First-principles data

YRh2Ga3 (#63); DFT-r2SCAN; unit cell volume (Z = 4): 411.8 Å³